Simulation summary

RbGe$_3$As$_3$ (Pnma, No. 62), O on the As site (O$_{As}$), Wyckoff site 4c, atomic coordinates 0.12, 0.25, 0.42 / r²SCAN+rVV10 with HSE06 band edges (remark: further charges may be stable) / free-to-bound emission linewidth at 300 K (electron capture in charge state +1) 0.22 eV
Ca$_2$Ti$_3$O$_8$ (C2/m, No. 12), interstitial H atom (H$_{i}$) / r²SCAN with HSE06 band edges (remark: further charges may be stable) / emission linewidth at 300 K for hole capture by the 0 charge state 0.68 eV